{"compound": "beta-Mg₂V₂O₇", "system": "Hᵢ", "method": "DD-RSH-CAM", "zero-phonon line energy E_ZPL for capture of a hole by the defect with charge -1 [eV]": 3.33, "d_FC (hole capture, initial charge state -1) [eV]": 1.51, "PL peak position for radiative hole capture by the -1 charge state [eV]": 1.82, "free-to-bound emission linewidth at 300 K (hole capture in charge state -1) [eV]": 0.88}
{"compound": "Mg₃Se₂S", "space_group": "Cc, monoclinic", "system": "N_{S}", "method": "r²SCAN+rVV10 with HSE06 band edges", "remark": "further charges may be stable", "zero-phonon line for electron capture in charge state 0 [eV]": 2.62, "relaxation energy for electron capture in charge state 0 [eV]": 0.59, "⟨ħω⟩ (e⁻ capture, initial q = 0) [meV]": 42, "lower bound to the Huang-Rhys S factor for electron capture at a centre in charge state 0": 14.0, "classical nonradiative multiphonon (NMP) barrier for electron capture in charge state 0 [eV]": 1.76, "emission peak energy for radiative electron capture in charge state 0 [eV]": 2.04}